Computed values

r2SCAN+rVV10 gives monoclinic PdBr2 (space group C2/c, No. 15) (at 600 K) a median heat-carrier speed in the most thermally conductive direction of 1.2 km/s and a median relaxation time τ of the heat carriers in the direction of maximum thermal conductivity of 2.4 ps.
r2SCAN gives rhombohedral CuCo2Y (space group R-3m, No. 166) a crystallographic density Dx of 7.55 g/cc, a cohesive energy (E_coh) of 4.51 eV per atom and a N(EF) of 0.49 per eV per atom.
GLLB-SC gives orthorhombic GaB2N3 (space group Amm2, No. 38) a hole effective mass (harmonic mean over directions) of 2.445 m_e.
HSE06 gives monoclinic Y2C3N6 (space group C2/m, No. 12) (remark: without LO-TO splitting) a highest Γ-point phonon frequency of 2127 cm^-1.
HSE06 + SOC predicts that hole transport in tetragonal LiPN2 (space group I-42d, No. 122) has a thermoelectric power (TEP) at 300 K with doping of 1e+18 per cubic centimetre of 644 uV/K, a thermoelectric power (TEP) at 300 K with doping of 1e+19 per cubic centimetre of 447 uV/K, a thermoelectric power (TEP) at 300 K with doping of 1e+20 per cubic centimetre of 254 uV/K and a thermoelectric power (TEP) at 300 K with doping of 1e+21 per cubic centimetre of 101 uV/K.
r2SCAN+rVV10 gives kaolinite (Al2Si2O9H4) a C11 of 183 GPa, a C12 of 55.8 GPa, a C13 of 20.4 GPa, a C22 of 177 GPa, a C23 of 20.3 GPa and a C33 of 113 GPa.
r2SCAN predicts that cubic Ga2YLa (space group Fm-3m, No. 225) has a position of the reflectivity dip of 420 nm and a dip reflectivity R_dip of 58 %.
r2SCAN with HSE06 band edges predicts that N_O in monoclinic Cs2C2O4 (space group P21/c, No. 14) (site 4e at 0.23 0.05 0.33) has a number of unpaired electrons in the +1 charge state of 0.00, a number of unpaired electrons in the 0 charge state of 1 and a number of unpaired electrons in the -1 charge state of 0.00.
r2SCAN+rVV10 gives Ir3Si4 (100) [Pnma] on top of SrHfO3 (010) [Pnma] (remark: this method failed a lab check: work of separation) a work of separation (WoS) of 1.78 J m⁻².
PET-OMAD-S+D3(BJ) (machine-learned potential) gives rhombohedral Ga6InP3As4 (space group R3m, No. 160) (+2% biaxial strain in the (0001) plane) a mean atomic volume of 22.3 A^3/atom.
r2SCAN+rVV10 predicts that orthorhombic TcCl4 (space group Pbca, No. 61) (at 300 K) has a median heat-carrier speed in the most thermally conductive direction of 1.4 km/s and a median relaxation time τ of the heat carriers in the direction of maximum thermal conductivity of 6.4 ps.
r2SCAN gives BaRu2Si2 (space group Fddd) a volume-specific absorption cross-section σ_abs/V of a small sphere in H₂O (400–700 nm) of 16 μm²/μm³ and a volume-specific absorption cross-section σ_abs/V of a small sphere in H₂O (700–1350 nm) of 6.7 μm²/μm³.